Computed values

[r²SCAN] CoGe2Ti6 (P-62m): net magnetic moment = 0.00 μB/formula unit
[r²SCAN] Mg4N4Ti (P-1): magnetic moment = 0.00 μB per formula unit
[r²SCAN+rVV10] Br4ClCsPb2 (I4/mcm): total spin moment = 0.00 μB per formula unit
[r²SCAN+rVV10] Cs2Sn(OH)6 (R-3): net magnetic moment = 0.00 μB/formula unit
[r²SCAN] NOP (R32): magnetic moment per formula unit = 0.00 μB
[GGA-PBEsol] FeNi (R-3m): total spin moment = 3.09 μB/formula unit
[GGA-PBEsol] Au4NaSr (Imm2): net moment per formula unit = 0.00 μB
[r²SCAN+U] Ca4FeNi11O16 (R-3m) (remark: the magnetic order is undecided): total magnetic moment per formula unit = 6.00 μB
[r²SCAN+rVV10] Cr2NaO4 (P2_1/m) (remark: the magnetic order is undecided): total spin moment per formula unit = 5.00 μB
[r²SCAN] As2GeMg (I-42d): magnetic moment = 0.00 μB/formula unit
[PBE+U] CdEuGeSe4 (Ama2) (remark: other calculations of this phase find no net moment): magnetic moment per formula unit = 7.0 μB
[GGA-PBE] DyRuSi (Pnma) (remark: 4f moments left out): total magnetic moment = 0.00 μB per formula unit